Simulation summary

formula	space group	system	method	remark	result
AgZnGaS3	Cm	positive charge carriers (holes)	r2SCAN+SOC	-	thermopower S with 1e+18 carriers/cm³ at 300 K 602 uV/K; thermopower S with 1e+19 carriers/cm³ at 300 K 404 uV/K; thermopower S with 1e+20 carriers/cm³ at 300 K 211 uV/K; thermopower S with 1e+21 carriers/cm³ at 300 K 50 uV/K
cryolite-type Na3GaF6	-	mobile electrons	HSE06+SOC	-	thermopower S with 1e+18 carriers/cm³ at 300 K -420 uV/K; thermopower S with 1e+19 carriers/cm³ at 300 K -228 uV/K; thermopower S with 1e+20 carriers/cm³ at 300 K -76 uV/K
CsAu2F7	C2/c	mobile electrons	HSE06+SOC	-	thermopower S with 1e+18 carriers/cm³ at 300 K -738 uV/K; thermopower S with 1e+19 carriers/cm³ at 300 K -540 uV/K; thermopower S with 1e+20 carriers/cm³ at 300 K -341 uV/K; thermopower S with 1e+21 carriers/cm³ at 300 K -135 uV/K
Cd2OTe	I-42d	positive charge carriers (holes)	r2SCAN+SOC	The undoped crystal's own electrons and holes change the coefficient by 10 μV/K or more up to 10²⁰ per cm³ at 300 K, up to 10²⁰ at 600 K and up to 10²¹ at 900 K, and the second set's often at heavier doping and lower temperature too. Those values, of which some even have their sign reversed, hang on the gap, and on giving electrons and holes the same relaxation time. r2SCAN usually makes a gap too narrow. HSE06 gives these bands a gap of 0.41 eV	thermopower S with 1e+18 carriers/cm³ at 300 K -66 uV/K; thermopower S with 1e+19 carriers/cm³ at 300 K 63 uV/K; thermopower S with 1e+20 carriers/cm³ at 300 K 258 uV/K; thermopower S with 1e+21 carriers/cm³ at 300 K 105 uV/K
Na2Mg(CO3)2	R-3	mobile electrons	r2SCAN+SOC	-	thermopower S with 1e+18 carriers/cm³ at 300 K -523 uV/K; thermopower S with 1e+19 carriers/cm³ at 300 K -326 uV/K; thermopower S with 1e+20 carriers/cm³ at 300 K -146 uV/K; thermopower S with 1e+21 carriers/cm³ at 300 K -41 uV/K
Ge(TeO3)2	P21/c	electrons	HSE06+SOC	-	thermopower S with 1e+18 carriers/cm³ at 300 K -688 uV/K; thermopower S with 1e+19 carriers/cm³ at 300 K -490 uV/K; thermopower S with 1e+20 carriers/cm³ at 300 K -294 uV/K; thermopower S with 1e+21 carriers/cm³ at 300 K -106 uV/K
Sr5Bi2Te2S6	P-3m1	holes	HSE06+SOC	-	thermopower S with 1e+18 carriers/cm³ at 300 K 381 uV/K; thermopower S with 1e+19 carriers/cm³ at 300 K 186 uV/K; thermopower S with 1e+20 carriers/cm³ at 300 K 45 uV/K
Zn2Pt3O8	C2/m	mobile electrons	HSE06+SOC	-	thermopower S with 1e+18 carriers/cm³ at 300 K -602 uV/K; thermopower S with 1e+19 carriers/cm³ at 300 K -405 uV/K; thermopower S with 1e+20 carriers/cm³ at 300 K -220 uV/K; thermopower S with 1e+21 carriers/cm³ at 300 K -85 uV/K
NaCl-type TbP	-	mobile electrons	r2SCAN+SOC	The undoped crystal's own electrons and holes change the coefficient by 10 μV/K or more up to 10²⁰ per cm³ at 300 K, up to 10²⁰ at 600 K and up to 10²¹ at 900 K, and the second set's often at heavier doping and lower temperature too. Those values hang on the overlap, and on giving electrons and holes the same relaxation time. r2SCAN can close a real gap. In the DFT code and without spin-orbit coupling, HSE06 gives these bands no gap	thermopower S with 1e+18 carriers/cm³ at 300 K -4 uV/K; thermopower S with 1e+19 carriers/cm³ at 300 K -4 uV/K; thermopower S with 1e+20 carriers/cm³ at 300 K -6 uV/K; thermopower S with 1e+21 carriers/cm³ at 300 K -14 uV/K
In3AsSe3	Pmn2_1	mobile electrons	r2SCAN+SOC	The undoped crystal's own electrons and holes change the coefficient by 10 μV/K or more up to 10¹⁸ per cm³ at 900 K, and the second set's often at heavier doping and lower temperature too. Those values hang on the gap, and on giving electrons and holes the same relaxation time. r2SCAN usually makes a gap too narrow. HSE06 gives these bands a gap of 1.01 eV	thermopower S with 1e+18 carriers/cm³ at 300 K -218 uV/K; thermopower S with 1e+19 carriers/cm³ at 300 K -75 uV/K; thermopower S with 1e+20 carriers/cm³ at 300 K -22 uV/K
CuPO3	R-3	positive charge carriers (holes)	r2SCAN+SOC	The holes are so heavy that they may hop rather than move in bands, which the calculation assumes	thermopower S with 1e+18 carriers/cm³ at 300 K 836 uV/K; thermopower S with 1e+19 carriers/cm³ at 300 K 638 uV/K; thermopower S with 1e+20 carriers/cm³ at 300 K 439 uV/K; thermopower S with 1e+21 carriers/cm³ at 300 K 236 uV/K
Ag2ZnSiTe4	I-4	mobile electrons	r2SCAN+SOC	The undoped crystal's own electrons and holes change the coefficient by 10 μV/K or more up to 10¹⁸ per cm³ at 900 K, and the second set's often at heavier doping and lower temperature too. Those values hang on the gap, and on giving electrons and holes the same relaxation time. r2SCAN usually makes a gap too narrow. HSE06 gives these bands a gap of 1.38 eV	thermopower S with 1e+18 carriers/cm³ at 300 K -259 uV/K; thermopower S with 1e+19 carriers/cm³ at 300 K -145 uV/K; thermopower S with 1e+20 carriers/cm³ at 300 K -79 uV/K; thermopower S with 1e+21 carriers/cm³ at 300 K -36 uV/K